First-principles data

1. Ni1 Si1 Y2 in Amm2, orthorhombic, interstitial hydrogen: r2SCAN difference in total cell magnetic moment (with minus without one interstitial H atom) 0.00 μB
2. ordered Mg<sub>0.5</sub>Zn<sub>0.5</sub>GaAlO<sub>4</sub> in Imm2, orthorhombic: HSE06 energy at which optical absorption first reaches 10 per micrometre 6.299 eV, power reflection coefficient at 589 nm 7.195 %, real refractive index (589 nm) 1.733, imaginary refractive index (589 nm) 0.000, real refractive index (193 nm) 1.956, imaginary refractive index (193 nm) 0.169